DFT results

formula & space group & functional & remark & net spin moment [μ_B/atom] \\
\hline
rhombohedral LuOCl (lutetium oxychloride) & R-3m & optB86b-vdW & - & 0.00 \\
hexagonal TaS₂ (tantalum(IV) sulfide) & P6₃/mmc & DFT-r2SCAN & the magnetic order is undecided & 0.24 \\